DFT results

With HSE06, we obtain for D03 AlCu3 (-1% uniaxial deformation along [001]) a minimum optical phonon frequency ω_min at the Γ point (imaginary modes negative) of 153.4 1/cm.

With PBEsol, we obtain for Al5CuRu4 in P4/mmm (+1.5% uniaxial deformation along [100]) a calculated band-gap energy of 0.00 eV.

Calculations on K3Pb2NpTe6 in C2/m with r2SCAN+rVV10 yield a mean Bader charge on potassium atoms of 0.79 e, a mean Bader charge on lead atoms of 0.79 e, a mean Bader charge on neptunium atoms of 1.72 e and a mean Bader charge on tellurium atoms of -0.94 e.

Calculations on Si(110) on a cubic GaN(110) substrate with r2SCAN+rVV10 yield a work of separation of 2.73 J/m^2, a minimum interfacial distance of 1.78 Å and a potential step due to the interface dipole of 0.77 eV.

Calculations on a film of a-Si0.6Nb0.4O2.2 on InP with dielectric-dependent PBE0 (remark: a learned potential made the glass; this method failed its lab check) yield a calculated forbidden gap width of the dielectric of 6.665 eV.

With r2SCAN, we obtain for zinc-blende AlAs in F-43m (strained +4.5% in shear between [001] and [110]) a minimum optical phonon frequency ω_min at the Γ point (imaginary modes negative) of 350.8 1/cm, a lattice thermal conductivity (κxx + κyy + κzz)/3 at 300 K of 95.57 W/(m·K) and an isotropic average of the lattice thermal conductivity tensor at 300 K in the absence of isotopic disorder of 95.57 W/(m·K). In the lab, unstrained AlAs (zincblende, F-43m) shows a thermal conductivity of 0.8 W/(cm K), or 80 W/(m K).

Calculations on Cr incorporated on the Mn sublattice (CrMn) in Pt3Mn in P6_3/mmc (with 16.7% chromium) with HSE06 yield a DOS within ~0.4 eV of EF of 0.527 states/eV per atom, a spin polarisation near the Fermi level of 3.82 %, a total magnetic moment per cell of 32.69 μB and a largest local spin magnetic moment μ_spin of 4.376 μB.

Calculations on ScSbS3 in P2_1/m with r2SCAN with spin–orbit coupling (remark: The undoped crystal's own electrons and holes change the coefficient by 10 μV/K or more up to 10¹⁸ per cm³ at 900 K, and the second set's often at heavier doping and lower temperature too. Those values hang on the gap, and on giving electrons and holes the same relaxation time. r2SCAN usually makes a gap too narrow. HSE06 gives these bands a gap of 1.31 eV) yield an undoped Seebeck coefficient at 600 K of 125 uV/K and an undoped Seebeck coefficient at 900 K of 96 uV/K.

With r2SCAN+rVV10, we obtain for Ag2SO4(001) on an Ag2SeO4(001) substrate a work of separation of 1.03 J/m^2, a minimum interfacial distance of 2.33 Å and a potential step due to the interface dipole of -0.153 eV.

With r2SCAN, we obtain for Au2Sr3 in R-3 a number of electrons in occupied 5d states per Au atom of 9.9 and a band center ε_5d − EF of occupied Au states of -4.74 eV.

Calculations on TiRhPdIn in I-4m2 with r2SCAN yield a 450 nm reflectance of 55 %, a 550 nm reflectance of 52 %, a 633 nm reflectance of 52 % and a 650 nm reflectance of 52 %.

With r2SCAN, we obtain for InPt4Eu in F-43m (remark: metallic, and in good metals electrons carry most of the heat) a K/G of 2.86, a longitudinal sound velocity of 3.88 km/s, a transverse sound velocity of 1.89 km/s, a vm of 2.13 km/s, a θ_Debye of 239 K and a minimal lattice thermal conductivity (k_min) of 0.61 W/(m·K).

With r2SCAN, we obtain for CdThMo3O12 in P63/m (at 300 K) a median heat-carrier speed of 2.1 km/s.

Calculations on K2TeBr4 in I4/mmm with PET-MAD-S 1.6 (machine-learned potential) yield a bulk modulus B of 12 GPa.

With r2SCAN, we obtain for a complex of N incorporated on the C sublattice and H in an interstitial position (N_{C}–H_{i}) in 4H-SiC in P6_3mc a metastable (2+/+) thermodynamic transition level above the valence band edge of 1.43 eV and a metastable (+/0) thermodynamic transition level above the valence band edge of 0.09 eV.

Calculations on C14H14BrF3O2 in P-1 with r2SCAN+rVV10 shifted to the HSE06 gap yield a zero-frequency electronic refractive index of 1.68, a high-frequency relative permittivity of 2.83, a refractive index at a wavelength of 589 nm of 1.71, a birefringence in the long-wavelength limit of 0.198, a birefringence at a wavelength of 589 nm of 0.222 and a V-number of 33.

Calculations on a random substitutional alloy of ZnO0.923S0.077 in F-43m with HSE06 yield a calculated band-gap energy of 2.00 eV.

Calculations on PtGe in contact with 6H-SiC(0001) with r2SCAN with HSE06 band edges (remark: this method failed its lab check) yield a Schottky barrier Φn of 1.26 eV and a Schottky barrier Φp of 1.65 eV.

Calculations on Sc5SeS4 in R-3m with r2SCAN with the coupling to phonons yield an electronic heat capacity coefficient calculated with r2SCAN, after any correction for spin-orbit interaction of 25.09 mJ/(mol K²).

Calculations on RhPb2F8 in P-1 with r2SCAN yield a saturation magnetisation μ_0M_s of 0.066 T.

With r2SCAN+U, we obtain for Mn2La3Sb3O14 in R-3m (remark: has imaginary modes; without LO-TO splitting) a highest optical phonon frequency at Γ of 741 1/cm.

Calculations on Ag2IF·H2O in P2_1 with r2SCAN+rVV10 shifted to the HSE06 gap yield a refractive index at 589 nm normal to the ab plane of 2.01, an index of refraction for a-polarized light (589 nm) of 2.34 and a b-axis refractive index at 589 nm of 2.39.

Calculations on amorphous Se-Te-Ge-S (30 at.% Te, 13 at.% Ge and 10 at.% S, balance Se) with r2SCAN+rVV10 (remark: a learned potential made the glass) yield a mass density of 4.624 g/cc, a Young's modulus of 17.132 GPa, an average atomic coordination of 2.330, an average bond length of 2.481 Å and a formation energy E_f of -0.023 eV atom⁻¹.

Calculations on Cd2Cu2Ba3As4 in P-3m1 with r2SCAN yield a minimum optical phonon frequency ω_min at the Γ point (imaginary modes negative) of 36.82 1/cm.